InVTe3 [P21/m] was studied in r2SCAN+rVV10 shifted to the HSE06 gap, where its n(0) equals 3.78, its electronic part of the relative permittivity (ε_el) equals 14.3, its refractive index at 589 nm equals 3.78, its long-wavelength Δn equals 0.336, its optical anisotropy Δn (589 nm) equals 0.615 and its optical absorption edge at 1 μm⁻¹ (direct transitions only) equals 0.92 eV. Ti4Rh7Ge6 [Im-3m] was studied in r2SCAN, where its L* (CIELAB colour) equals 78, its a* equals 1, its CIELAB b* equals 0.00 and its C* value in CIELAB color space equals 1. Ca2CuAl3 [P63/mmc] was studied in r2SCAN, where its plasma energy equals 3.56 eV, its RMS Fermi velocity equals 5.34 ×10⁵ m/s, its interconnect figure of merit ρλ equals 22.1 ×10⁻¹⁶ Ω m², its min. plasma freq. equals 2.97 eV, its highest plasma frequency ω_p in any direction equals 3.81 eV and its ρλ product along the best axis equals 20.5 ×10⁻¹⁶ Ω m². La2Zn5Al [Cmcm] was studied in r2SCAN, where its La 5d electron count per atom (filled states) equals 2.8, its La 5d-band center vs. E_F (occupied states) equals -1.85 eV, its La 4f electron count per atom (filled states) equals 0.2, its La 4f-band center vs. E_F (occupied states) equals -1.24 eV, its Zn 3d electron count per atom (filled states) equals 10 and its Zn 3d-band center vs. E_F (occupied states) equals -7.25 eV. double perovskite bismuth iron chromium oxide (300 K) was studied in r2SCAN+U, where its median free path ℓ of the phonons that carry heat equals 53 nm, its median group velocity of heat-carrying phonons equals 2.5 km s⁻¹ and its median lifetime of heat-carrying phonons equals 18 ps. CaMgYZn [F-43m] was studied in PBEsol, where its DOS within ~0.4 eV of E_F equals 0.747 states/eV per atom. Within r2SCAN, the Li_Cd defect in orthorhombic cadmium orthostannate (1/8 substitution) is found to have an a-axis length of 5.547 Å, a b of 9.897 Å, a c of 3.182 Å, a mean distance between the dopant and its 6 nearest neighbours of 2.312 Å and a relative change in volume per atom of -1.653 %. an Im-3m Ir3Ge7 (100)/I41/amd Mg2NF (001) stack was studied in r2SCAN+rVV10, where its shortest interatomic distance across the interface equals 1.94 Å and its dipole potential step across the interface equals 1.52 eV.